Calculated properties

| Compound | Symmetry | Case | Method | Remark | Result |
|---|---|---|---|---|---|
| Fe3Ta2Ti | P4/mmm, no. 123 | - | DFT-r2SCAN | doubtful | lattice constant a 3.035 Å; lattice constant c 9.112 Å |
| AgBaSb | P63/mmc, no. 194 | - | r2SCAN+rVV10 | - | gap slope with pressure -22.9 meV/GPa; computed gap slope with log volume 1.00 eV; hydrostatic bulk modulus 43.6 GPa |
| monoclinic NiP2 | C2/c | at 300 K | DFT-r2SCAN | - | median free path (heat carriers) 120 nm; median speed (heat carriers) 4.0 km/s; median lifetime (heat carriers) 26 ps |
| Se_Si substitutional impurity at the NiSi2(110)∥Si(110) interface | - | 1.59×10¹⁴ cm⁻² | DFT-r2SCAN | an idealized interface; this method failed its lab check | energy relative to the main interface site (in place of Si, in the interior of Si) 1.18 eV; energy relative to the main interface site (in place of Si, in the fifth atomic layer of Si) 1.12 eV; energy relative to the main interface site (in place of Si, in the third atomic layer of Si) 0.96 eV; energy relative to the main interface site (in place of Si, in the second atomic layer of Si) 0.22 eV; energy relative to the main interface site (in place of Si, in the first atomic layer of Si) 0.00 eV; energy relative to the main interface site (in place of Si, in the first atomic layer of NiSi2) 0.21 eV |
| Ru2PuSi2 | I4/mmm, no. 139 | - | DFT-r2SCAN | - | energy of formation -0.83 eV per atom |
| HfCaSiO5 | C2/c, no. 15 | - | DFT-HSE06 | - | lattice constant a 6.767 Å; lattice constant b 8.885 Å; lattice constant c 7.378 Å; density 5.344 g/cm³; mean distance to the nearest neighbour 1.797 Å; β of the conventional cell 113.8 ° |
| Cd2PbRb2Se4 | C2/m, no. 12 | - | DFT-HSE06 | - | onset of strong absorption (10 per μm) 3.155 eV; reflectance at 589 nm 20.44 %; refractive index at 589 nm 2.650; extinction coefficient at 589 nm 0.000; refractive index at 193 nm 1.818; extinction coefficient at 193 nm 1.563 |
| ZrS2 | Pnma, no. 62 | - | r2SCAN+rVV10 | - | elongation of the equilibrium shape 1.17; flatness of the equilibrium shape 3.22; share of the equilibrium shape on its main form of face 61 %; mean surface energy of the equilibrium shape 0.40 J/m²; formation energy of a 5 nm particle -1.692 eV per atom; sphericity of the equilibrium shape 0.69 |